crystal & symmetry & system & method & result \\
\hline
Hf$_{2}$Ti$_{3}$Sb$_{2}$ (hafnium titanium antimonide) & C2/m & - & DFT (r2SCAN) & maximum sphere-projected spin moment 0.89 Bohr magnetons \\
Y-Co-Ag compound Y$_{3}$Co$_{2}$Ag & P4/mmm & - & DFT (r2SCAN) & average Bader charge of Y 1.46 e; average Bader charge of Co -1.54 e; average Bader charge of Ag -1.30 e \\
Sr$_{3}$Pd$_{3}$Sb (strontium palladium antimonide) & Cmcm & - & DFT (r2SCAN) & NN Pd–Pd separation 2.74 Å; Pd–Sb nearest-neighbor distance 2.76 Å; Sr–Pd nearest-neighbor distance 3.16 Å \\
CdCl$_{6}$ (cadmium chloride) & P-1 & - & hybrid DFT (HSE06) & calculated energy gap 3.8 eV \\
HfTa$_{3}$C$_{4}$ (hafnium tantalum carbide) & Cmmm & - & PET-OMat-S (machine-learned potential) & bulk modulus B 291 GPa \\
Cs$_{2}$LiTiSb$_{2}$ (cesium lithium titanium antimonide) & Ibam & - & r²SCAN+rVV10 & energy above hull (E$_{hull}$) 0.0 meV per atom; cohesive energy per atom 2.97 eV atom⁻¹; ρ$_{calc}$ 4.52 g cm⁻³; heat of formation with spin-orbit effects included -0.690 eV atom⁻¹ \\
W6Mo & Fmmm & (100) surface, 7.9 Å film & mBEEF & density of states N(E) averaged over approximately E$_{F}$ ± 0.2 eV 0.847 states/eV per atom \\
KMnVCl6 & P312 & - & r²SCAN+U+rVV10 & depth of the other spin channel's band edge below the valence band maximum 1.25 eV; opposite-spin conduction band edge above the CBM 1.30 eV \\